Simulation summary

- TaVCr (Imma): r2SCAN magnitude of the V quadrupole coupling constant 0.771 MHz, highest pure quadrupole resonance frequency of vanadium 0.163 MHz, chromium electric field gradient (V_zz) -0.44 ×10²¹ V/m², asymmetry parameter of the electric field gradient at Cr 1, magnitude of the Cr quadrupole coupling constant 1.61 MHz, highest pure quadrupole resonance frequency of chromium 0.928 MHz
- La2Pd6GeB (R-3m): r2SCAN magnitude of the Pd quadrupole coupling constant 166 MHz, highest pure quadrupole resonance frequency of palladium 47.5 MHz, germanium electric field gradient (V_zz) -6.78 ×10²¹ V/m², asymmetry parameter of the electric field gradient at Ge 0.00, magnitude of the Ge quadrupole coupling constant 32.1 MHz, highest pure quadrupole resonance frequency of germanium 5.36 MHz
- ScIn (P4/mmm): r2SCAN magnitude of the In quadrupole coupling constant 253 MHz, highest pure quadrupole resonance frequency of indium 42.1 MHz
- BaIrAsF (P4/nmm): r2SCAN magnitude of the As quadrupole coupling constant 56.1 MHz, highest pure quadrupole resonance frequency of arsenic 28.1 MHz, fluorine electric field gradient (V_zz) 1.62 ×10²¹ V/m², asymmetry parameter of the electric field gradient at F 0.00
- Sr2Pd2Zn (Immm): r2SCAN magnitude of the Pd quadrupole coupling constant 172 MHz, highest pure quadrupole resonance frequency of palladium 46.1 MHz, zinc electric field gradient (V_zz) 7.16 ×10²¹ V/m², asymmetry parameter of the electric field gradient at Zn 0.79, magnitude of the Zn quadrupole coupling constant 21.1 MHz, highest pure quadrupole resonance frequency of zinc 5.79 MHz
- NaCuTe (P4/nmm): r2SCAN magnitude of the Cu quadrupole coupling constant 2.15 MHz, highest pure quadrupole resonance frequency of copper 1.07 MHz, tellurium electric field gradient (V_zz) 2.92 ×10²¹ V/m², asymmetry parameter of the electric field gradient at Te 0.00
- ThIrBC (P4/nmm): r2SCAN magnitude of the B quadrupole coupling constant 1.29 MHz, highest pure quadrupole resonance frequency of boron 0.645 MHz, asymmetry parameter of the electric field gradient at C 0.00
- SrRuN3 (P2/m): r2SCAN magnitude of the Ru quadrupole coupling constant 116 MHz, highest pure quadrupole resonance frequency of ruthenium 32.5 MHz
- Ba2Pt6ZnP (R-3m): r2SCAN magnitude of the Zn quadrupole coupling constant 28.1 MHz, highest pure quadrupole resonance frequency of zinc 8.43 MHz, phosphorus electric field gradient (V_zz) 1.54 ×10²¹ V/m², asymmetry parameter of the electric field gradient at P 0.00
- V2CrIr5 (Pbam): r2SCAN magnitude of the Cr quadrupole coupling constant 7.37 MHz, highest pure quadrupole resonance frequency of chromium 3.76 MHz
- AcH(CN2) (P21/m): r2SCAN magnitude of the H quadrupole coupling constant 0.018 MHz, highest pure quadrupole resonance frequency of hydrogen 0.016 MHz
- Ru2GaAl (P4/mmm): r2SCAN magnitude of the Ga quadrupole coupling constant 4.12 MHz, highest pure quadrupole resonance frequency of gallium 2.06 MHz, aluminum electric field gradient (V_zz) -0.37 ×10²¹ V/m², asymmetry parameter of the electric field gradient at Al 0.00, magnitude of the Al quadrupole coupling constant 1.32 MHz, highest pure quadrupole resonance frequency of aluminum 0.396 MHz
- Mn2Co2Ni2InGa (P-4m2): r2SCAN magnitude of the Ni quadrupole coupling constant 1.50 MHz, highest pure quadrupole resonance frequency of nickel 0.764 MHz, indium electric field gradient (V_zz) -0.44 ×10²¹ V/m², asymmetry parameter of the electric field gradient at In 0.00, magnitude of the In quadrupole coupling constant 8.23 MHz, highest pure quadrupole resonance frequency of indium 1.37 MHz
- CuNiPtS4 (Imma): r2SCAN magnitude of the Ni quadrupole coupling constant 7.92 MHz, highest pure quadrupole resonance frequency of nickel 3.99 MHz
- Rb2KYCl6 (P21/c): r2SCAN+rVV10 magnitude of the K quadrupole coupling constant 0.764 MHz, highest pure quadrupole resonance frequency of potassium 0.396 MHz, yttrium electric field gradient (V_zz) 0.77 ×10²¹ V/m², asymmetry parameter of the electric field gradient at Y 0.76
- Mn2GeS4 (Fd-3m): r2SCAN magnitude of the Ge quadrupole coupling constant 0.352 MHz, highest pure quadrupole resonance frequency of germanium 0.058 MHz, sulfur electric field gradient (V_zz) 16.6 ×10²¹ V/m², asymmetry parameter of the electric field gradient at S 0.02, magnitude of the S quadrupole coupling constant 27.8 MHz, highest pure quadrupole resonance frequency of sulfur 13.9 MHz
- Sr2Ir4GaSi3 (P-4m2): r2SCAN magnitude of the Ga quadrupole coupling constant 7.17 MHz, highest pure quadrupole resonance frequency of gallium 3.59 MHz
- VMnNi4 (C2/m): r2SCAN magnitude of the Mn quadrupole coupling constant 16.3 MHz, highest pure quadrupole resonance frequency of manganese 4.82 MHz
- RbK(OH)Br (P21/m): r2SCAN+rVV10 magnitude of the K quadrupole coupling constant 1.04 MHz, highest pure quadrupole resonance frequency of potassium 0.592 MHz, oxygen electric field gradient (V_zz) 14.3 ×10²¹ V/m², asymmetry parameter of the electric field gradient at O 0.06, magnitude of the O quadrupole coupling constant 8.85 MHz, highest pure quadrupole resonance frequency of oxygen 2.65 MHz
- Zn2NF (I-42d): r2SCAN magnitude of the N quadrupole coupling constant 0.195 MHz, highest pure quadrupole resonance frequency of nitrogen 0.146 MHz, fluorine electric field gradient (V_zz) 0.27 ×10²¹ V/m², asymmetry parameter of the electric field gradient at F 0.00
- SrPdIrO6 (P-31c): r2SCAN magnitude of the O quadrupole coupling constant 5.19 MHz, highest pure quadrupole resonance frequency of oxygen 1.42 MHz
- LaCu10In (Pmmm): r2SCAN magnitude of the In quadrupole coupling constant 229 MHz, highest pure quadrupole resonance frequency of indium 38.1 MHz
- LaZnBi2 (P4/nmm): r2SCAN+rVV10 magnitude of the Zn quadrupole coupling constant 4.54 MHz, highest pure quadrupole resonance frequency of zinc 1.36 MHz
- BiPdScSe3 (P21/m): r2SCAN+rVV10 magnitude of the Sc quadrupole coupling constant 7.99 MHz, highest pure quadrupole resonance frequency of scandium 1.70 MHz